DFT results

crystal & symmetry & functional & remark & result \\
\hline
Mo$_3$Pt$_2$W$_3$ & #115 & PET-OMat-S (machine-learned potential) & - & cell volume 125.8 Å³; number of formula units Z 1 \\
Cs$_3$PbTl$_2$ & #139 & GGA-PBE & - & unit cell volume 1281 Å³; number of atoms in the cell 24 \\
Cl$_6$GaLiZn$_2$ & #15 & r2SCAN+rVV10 & - & unit cell volume (40 atoms) 998.4 Å³ \\
GaNb$_4$S$_8$ & #216 & revPBE & - & volume of the conventional unit cell (Z = 4) 1043 Å³ \\
HfPSiZr & #160 & MS-B86bl & - & unit-cell volume (hexagonal axes) 227.8 Å³; number of atoms in the cell 12 \\
Ba$_3$N$_{28}$Si$_{16}$Y$_2$Zr$_2$ & #6 & r²SCAN & - & unit-cell volume (Z = 1) 605.4 Å³ \\
AlB$_2$N$_3$ & #42 & vdW-DF-cx & - & unit cell volume 234.0 Å³; number of formula units Z 4; volume per atom 9.752 Å³ \\
In$_2$Rh & #225 & LDA & - & unit cell volume (12 atoms) 241.1 Å³ \\
spinel CdIn2O4 & Fd-3m & PW91 & - & conventional cell volume 801.1 Å³; number of formula units Z 8 \\
Ni$_7$V & #187 & LDA & - & cell volume V (Z = 1) 81.88 Å³; volume per atom 10.24 Å³ \\
Al$_3$IrNiZnZr$_3$ & #174 & SOGGA & - & volume of the unit cell 148.3 Å³; number of atoms in the cell 9; volume per atom 16.47 Å³ \\
AsB$_5$N$_4$ & #14 & r2SCAN+rVV10 & - & unit cell volume (Z = 8) 903.2 Å³; volume per atom 11.29 Å³ \\
AlIr$_2$NbSr & #119 & GGA-PBEsol & - & conventional cell volume (Z = 2) 196.6 Å³ \\
Be$_3$Ni$_2$Zr & #191 & r2SCAN+rVV10 & - & unit-cell volume (6 atoms) 66.78 Å³ \\
rocksalt SSr & #225 & r²SCAN & - & cell volume V 220.8 Å³; number of formula units Z 4 \\
AgAl$_5$CuPt & #99 & EAM (force field) & doubtful: it relaxed to a cell whose proportions differ from the given one's by over 8% & volume of the conventional unit cell 125.3 Å³; number of formula units Z 1 \\
In$_2$Ir$_3$S$_2$ & #166 & r²SCAN & - & cell volume (hexagonal axes, Z = 3) 378.8 Å³; volume per atom 18.04 Å³ \\
KLiMgTe$_2$ & #8 & PET-OMat-S+D3(BJ) (machine-learned potential) & - & volume of the conventional unit cell 302.1 Å³; number of atoms in the cell 10 \\
Sn2MnTe4 & C2/m & SevenNet-l3i5 (machine-learned potential) & doubtful: it relaxed to a cell whose proportions differ from the given one's by over 8% & unit cell volume 431.0 Å³; number of atoms in the cell 14 \\
Ba$_3$CaFeO$_9$Ru & #156 & MACE-MPA-0 (machine-learned potential) & - & cell volume (Z = 1) 219.1 Å³ \\
KZn2 & Fd-3m & PBE+D3(BJ) & - & cell volume (24 atoms) 551.6 Å³ \\
AsAuCO & #11 & r2SCAN+D3(BJ) & - & unit-cell volume 167.8 Å³; number of atoms in the cell 8 \\
AlV$_3$W$_2$ & #123 & PET-OMat-S (machine-learned potential) & - & volume of the unit cell 87.94 Å³; number of formula units Z 1; volume per atom 14.66 Å³ \\
LaPu$_2$Te$_6$Tl$_3$ & #12 & r2SCAN+rVV10 & - & conventional cell volume (24 atoms) 867.1 Å³ \\